{"compound": "GaAlNP", "space_group": "P-4m2", "method": "PET-OMat-S (machine-learned potential)", "lowest optical phonon at the zone centre (negative if imaginary) [cm⁻¹]": 91.57}